Computed values

| Formula | Symmetry | Theory | Result |
|---|---|---|---|
| Ba2Cu7(AsO4)6 | P-1 | r²SCAN+U | field gradient Vzz (Ba) -9.16 ×10²¹ V/m²; field gradient's asymmetry (Ba) 0.12; quadrupole coupling size (Ba) 52.2 MHz; highest NQR line (Ba) 26.2 MHz |
| (0001) Cs6PdSn2 surface | R-3m | r2SCAN | surface energy 0.1 J/m2 |
| Zr5TaC2N4 | P-6m2 | r2SCAN | density of states within about 0.4 eV of the Fermi level 0.238 states/eV per atom |
| PdAgZnAl | F-43m | r2SCAN | bulk modulus 139 GPa |